crystalline HfYC₂ gate on a-ZrO₂, with 2 O/nm² at the interface | r²SCAN (remark: a learned potential made the glass; this method failed its lab check) | effective work function 3.574 eV